We ran MACE-MPA-0 (machine-learned potential) on SnInO4 in I-4m2 and found that its cell volume is 182.0 Å³, its number of atoms in the cell is 12 and its volume per atom is 15.17 Å³.

When Se$_{3}$Sr$_{4}$Te in P4/mmm is calculated with r²SCAN+D3(BJ), the cell volume is 256.5 Å³ and the number of formula units Z is 1.

When Al3Ag in Pm-3m is calculated with PBE, the cell volume (Z = 1) is 67.80 Å³.

When niobium ditelluride (NbTe$_{2}$) in P$\bar{6}$m2 is calculated with rVV10, the cell volume is 333.5 Å³ and the number of atoms in the cell is 12.

When Ti2PtPdSi4 in Pm is calculated with PBE, the cell volume is 119.7 Å³, the number of atoms in the cell is 8 and the volume per atom is 14.96 Å³.

When BaLa$_{3}$ in P4/mmm is calculated with r2SCAN, the cell volume (Z = 1) is 175.4 Å³.

We ran PET-OMat-S (machine-learned potential) on CoNbO$_{6}$Sr$_{2}$ in Fm$\bar{3}$m and found that its cell volume (40 atoms) is 487.0 Å³.

We ran r2SCAN on La$_{2}$LuO$_{6}$Y in P$\bar{3}$m1 and found that its cell volume is 167.5 Å³, its number of formula units Z is 1 and its volume per atom is 16.75 Å³.

When RuPtNi₄Si₆ in Pmm2 is calculated with SevenNet-l3i5 (machine-learned potential) (remark: doubtful: it relaxed to a cell whose proportions differ from the given one's by over 8%), the cell volume (12 atoms) is 146.1 Å³ and the volume per atom is 12.18 Å³.

We ran PBEsol on ZrTi4N5 in I4/m and found that its cell volume is 197.4 Å³ and its number of formula units Z is 2.

When Ag$_{2}$Cu$_{2}$InSc$_{2}$Sn in P$\bar{4}$m2 is calculated with HSE06, the cell volume (Z = 1) is 143.9 Å³.

We ran r2SCAN on GeHoLi in P$\bar{6}$2m and found that its cell volume is 179.7 Å³ and its number of atoms in the cell is 9.

We ran r2SCAN on Y4FeIn in C2/c and found that its cell volume is 667.2 Å³ and its number of atoms in the cell is 24.

We ran vdW-DF3-opt1 on CsNaSe in P$\bar{6}$m2 and found that its cell volume is 103.7 Å³ and its number of atoms in the cell is 3.

We ran r²SCAN+U on Bi2WO6 in Aea2 and found that its cell volume (Z = 4) is 502.2 Å³ and its volume per atom is 13.95 Å³.

When MgZn3SSe2Te in Pm is calculated with PBE, the cell volume is 199.5 Å³ and the number of formula units Z is 1.